| compound | symmetry | theory | formation enthalpy [eV atom⁻¹] |
|---|---|---|---|
| SrAg2Sb2 | I4/mmm, no. 139 | r²SCAN+rVV10 | -0.46 |